Rb2SSb2Sc2 (I4/mmm); r2SCAN+rVV10; per-atom electron population of the occupied Rb(4p) states 6.0; centre of gravity of the occupied Rb 4p states with respect to the Fermi energy -12.11 eV; per-atom electron population of the occupied Sc(3d) states 1.7; centre of gravity of the occupied Sc 3d states with respect to the Fermi energy -2.71 eV; per-atom electron population of the occupied Sb(5s) states 1.7; centre of gravity of the occupied Sb 5s states with respect to the Fermi energy -8.59 eV
MnPd4Al (C2/m); DFT (r2SCAN); per-atom electron population of the occupied Mn(3d) states 5.4; centre of gravity of the occupied Mn 3d states with respect to the Fermi energy -3.26 eV; per-atom electron population of the occupied Pd(4d) states 9.4; centre of gravity of the occupied Pd 4d states with respect to the Fermi energy -3.08 eV; per-atom electron population of the occupied Al(3p) states 2.1; centre of gravity of the occupied Al 3p states with respect to the Fermi energy -4.20 eV